We ran r²SCAN+rVV10 on Cs$_{3}$Sr$_{2}$Cl$_{7}$ in I4/mmm, No. 139 and found that its nearest-neighbour Sr–Cl distance is 2.80 angstrom and its nearest-neighbour Cs–Cl distance is 3.36 angstrom.
When Ca$_{2}$Au$_{3}$In$_{4}$Si$_{2}$ in Cmmm, No. 65 is calculated with r2SCAN, the imaginary part of the interband dielectric function at 0.5 eV is 64, the imaginary part of the interband dielectric function at 0.75 eV is 34, the imaginary part of the interband dielectric function at 1 eV is 26, the imaginary part of the interband dielectric function at 1.25 eV is 20, the imaginary part of the interband dielectric function at 1.5 eV is 18 and the imaginary part of the interband dielectric function at 2 eV is 16.